When SrMg3S4 (P4/mmm) is calculated with r2SCAN, the conventional cell volume (8 atoms) is 164.6 Å³.

When Y3CuSnS7 (P63) is calculated with PBEsol, the conventional cell volume is 490.9 Å³ and the number of formula units Z is 2.

We ran r2SCAN on trigonal Hf2GdN3 (P-3m1, no. 164) and found that its conventional cell volume is 75.78 Å³ and its number of formula units Z is 1.

When monoclinic Sr2Ba2AsPH2 (P21/m, no. 11) is calculated with r2SCAN+rVV10, the conventional cell volume (Z = 2) is 430.9 Å³ and the volume per atom is 26.93 Å³.

When tetragonal CuAgSO4 (I-4, no. 82) is calculated with r2SCAN, the conventional cell volume (Z = 2) is 186.6 Å³.

We ran PBEsol on trigonal Cr2NCl (P3m1, no. 156) (remark: doubtful) and found that its conventional cell volume (Z = 1) is 48.95 Å³.

When cubic AuW (Pm-3m, no. 221) is calculated with PBEsol, the conventional cell volume (Z = 1) is 32.82 Å³ and the volume per atom is 16.41 Å³.

We ran PBEsol on cubic NbAlPbSrO6 (F-43m, no. 216) and found that its conventional cell volume (40 atoms) is 473.9 Å³.

When TaNb3B4 (Pm-3m) is calculated with HSE06, the conventional cell volume is 96.35 Å³, the number of formula units Z is 1 and the volume per atom is 12.04 Å³.

We ran r2SCAN+rVV10 on LuRu (Pm-3m) and found that its conventional cell volume (2 atoms) is 35.84 Å³.

When orthorhombic ZrHf2CN2 (Immm, no. 71) is calculated with r2SCAN, the conventional cell volume (Z = 2) is 144.7 Å³ and the volume per atom is 12.06 Å³.

We ran MACE-MPA-0+D3(BJ) (machine-learned potential) on AcInS2 (P21/m) (remark: doubtful: it relaxed to a cell whose proportions differ from the given one's by over 8%) and found that its conventional cell volume is 197.4 Å³, its number of atoms in the cell is 8 and its volume per atom is 24.67 Å³.